[WC] Cs2RbAg3As2 (space group R-3m): conventional cell volume (hexagonal axes, 24 atoms) = 744.3 Å³
[r2SCANh] FrAuO2 (space group Cmcm): conventional cell volume = 412.5 Å³, number of formula units Z = 4